First-principles data

Task: estimate the WC result for NaBr [#225] (in the NaCl lattice).
Answer: average electron effective mass 0.29 m_0

Q: What does PBE+D3(BJ) give for CuSbTe$_{2}$ [#62] (remark: doubtful: the gap is so narrow that the bands may be inverted)?
A: The average electron effective mass is 0.32 m_0.

Task: estimate the MS2 result for Li$_{3}$Sb [#225] (+1.6% (001) biaxial strain).
Answer: average electron effective mass 0.36 m_0

Task: estimate the LDA result for Zn$_{2}$BeS$_{3}$ [#156] (+3% (10$\bar{1}$0) biaxial strain).
Answer: average electron effective mass 0.21 m_0